Calculated properties

Q: What does r2SCAN+rVV10 give for Zr4TaC4 (I4/m)?
A: The bandwidth of hyperbolic dispersion is 0.00 eV, the chroma C* is 6, the CIELAB lightness is 73, the a* is 0.00, the CIE b* is 6 and the minimum plasma frequency over polarization directions is 3.56 eV.

Task: estimate the r2SCAN+rVV10 result for ZnHf₄N₂ (Cmcm).
Answer: bandwidth of hyperbolic dispersion 0.00 eV, chroma C* 2, CIELAB lightness 74, a* 2, CIE b* -1 and minimum plasma frequency over polarization directions 2.87 eV

Q: What does r2SCAN meta-GGA give for La3TlO (Pm-3m)?
A: The bandwidth of hyperbolic dispersion is 0.00 eV, the chroma C* is 1, the CIELAB lightness is 80.2, the a* is 1, the CIE b* is 0.0 and the minimum plasma frequency over polarization directions is 3.83 eV.

Q: What does r2SCAN meta-GGA give for Hf₃C₂As (P6₃/mmc)?
A: The bandwidth of hyperbolic dispersion is 0.56 eV, the chroma C* is 13, the CIELAB lightness is 79, the a* is -5, the CIE b* is 11 and the minimum plasma frequency over polarization directions is 2.13 eV.